Calculated properties

r2SCAN with spin–orbit coupling gives Ba₃Al₂Bi₄ [C2/c, No. 15] a valence spin splitting of 0.00 meV, a valence spin splitting coefficient α of 0.00 eV Å, a conduction spin splitting of 0.00 meV and a conduction spin splitting coefficient α of 0.00 eV Å.
GGA-PBEsol gives PbCdSeTe [R3m, No. 160] (remark: without LO-TO splitting) a top optical phonon of 131 cm⁻¹.
r2SCAN+rVV10 with HSE06 band edges gives α-ZnAl₂S₄(110) covered by pyrochlore Gd₂Ti₂O₇(110) (remark: 4f levels left out) a valence offset (film less substrate) of -1.44 eV and a conduction offset (film less substrate) of -0.362 eV.
r²SCAN predicts that Ni₂AsTe [P-6m2, No. 187] has an interband ε2 (0.5 eV) of 129, an interband ε2 (0.75 eV) of 60, an interband ε2 (1 eV) of 37, an interband ε2 (1.25 eV) of 28, an interband ε2 (1.5 eV) of 21 and an interband ε2 (2 eV) of 14.
HSE06 predicts that Al vacancy in θ-Al2O3 [C2/m] has a net spin moment (charge -1) of 2 μB and a net spin moment (charge -2) of 1 μB.
r2SCAN with hybrid band edges gives a Si₀.₇Zr₀.₃O₂/4H-SiC stack (remark: a learned potential made the glass; this method failed a lab check: barrier for electrons) an electron barrier of 1.95 eV.
r2SCAN+rVV10 with HSE06 band edges predicts that a vacancy on the Na sublattice in CsNaTe [P4/nmm, No. 129] (remark: further charges may be stable) has a unpaired electrons (charge 0) of 1 and a unpaired electrons (charge -1) of 0.00.
MACE-MPA-0 (machine-learned potential) predicts that SrW₂Si₂C [P4/mmm, No. 123] has a lowest optical phonon at the zone centre (negative if imaginary) of 97.72 cm⁻¹.
r²SCAN predicts that DyRh₂B₂C [I4/mmm, No. 139] (remark: 4f levels left out) has a computed band gap of 0.00 eV.
r2SCAN+rVV10 predicts that Rb2SrCd2Te4 [C2/m] has a hole mass (at 3° from c) of 0.37 m_e, a hole mass (along b) of 1.6 m_e and a hole mass (at 3° from the normal to the bc plane) of 5.7 m_e.
HSE06 with spin–orbit coupling gives electrons in InSbSe [Pm, No. 6] a Seebeck coefficient at 900 K (doping 1e+18 per cm³) of -546 μV/K, a Seebeck coefficient at 900 K (doping 1e+19 per cm³) of -352 μV/K, a Seebeck coefficient at 900 K (doping 1e+20 per cm³) of -191 μV/K and a Seebeck coefficient at 900 K (doping 1e+21 per cm³) of -98 μV/K.
GGA-PBEsol predicts that Ga₄BN₄As [R3m, No. 160] (under 1 GPa) has a density of states within about 0.2 eV of the Fermi level of 0.120 states/eV per atom.